First-principles data

At the r2SCAN+rVV10 with HSE06 band edges level, monolayer h-BN on Sn(100) shows an electron barrier of 2.775 eV and a hole barrier of 2.845 eV.
According to HSE06, monoclinic HgCd2S2Te (Cm, #8) (at 2 GPa) has a lattice constant a of 14.20 Å, a lattice constant b of 4.280 Å, a lattice constant c of 6.025 Å, a density of 6.179 g/cm³, a mean distance to the nearest neighbour of 2.571 Å and a shortest distance from Hg to its first shell of neighbours of 2.552 Å.